{"compound": "monoclinic Cs₂KHSe₂O₈", "space_group": "C2/m", "method": "OFR2", "volume of the conventional unit cell [Å³]": 496.7, "number of atoms in the cell": 28, "volume per atom [Å³]": 17.74}
{"compound": "monoclinic Ca₂Ag₇Al₃", "space_group": "P2/m", "method": "r²SCAN", "volume of the conventional unit cell (Z = 1) [Å³]": 237.8}
{"compound": "monoclinic KLaHf₂O₆", "space_group": "Cm", "method": "r²SCAN", "volume of the conventional unit cell [Å³]": 273.6, "number of formula units Z": 2}
{"compound": "monoclinic MgZn₂N₂", "space_group": "C2/m", "method": "HSE", "volume of the conventional unit cell (20 atoms) [Å³]": 254.2}
{"compound": "tetragonal Ge₂SnN₄", "space_group": "I-42d", "method": "PET-MAD-S 1.6 (machine-learned potential)", "volume of the conventional unit cell [Å³]": 348.5, "number of formula units Z": 4, "volume per atom [Å³]": 12.45}
{"compound": "orthorhombic LaYCu₁₀", "space_group": "Pmmm", "method": "r²SCAN", "volume of the conventional unit cell (Z = 1) [Å³]": 180.4}
{"compound": "monoclinic Ta₅MoC₆", "space_group": "C2/m", "method": "r²SCAN", "volume of the conventional unit cell (24 atoms) [Å³]": 264.0}
{"compound": "monoclinic Hf₂CoSn", "space_group": "P2₁/m", "method": "SevenNet-0 (machine-learned potential)", "remark": "doubtful: it relaxed to a cell whose proportions differ from the given one's by over 8%", "volume of the conventional unit cell [Å³]": 159.5, "number of formula units Z": 2}
{"compound": "orthorhombic AgNCO", "space_group": "Cmcm", "method": "LDA", "volume of the conventional unit cell (16 atoms) [Å³]": 226.7}
{"compound": "tetragonal PrSCl", "space_group": "P4/nmm", "method": "GGA-PBEsol", "volume of the conventional unit cell (6 atoms) [Å³]": 129.3}
{"compound": "tetragonal Fe₂PtPd", "space_group": "I4/mmm", "method": "PET-OMat-S (machine-learned potential)", "volume of the conventional unit cell (Z = 2) [Å³]": 111.1, "volume per atom [Å³]": 13.88}
{"compound": "tetragonal SrZnCl₄", "space_group": "I4₁/a", "method": "r²SCAN", "volume of the conventional unit cell (24 atoms) [Å³]": 608.6, "volume per atom [Å³]": 25.36}